[r²SCAN+U] low-temperature 2H-BaMnO3: unit cell volume (Z = 6) = 413.7 Å³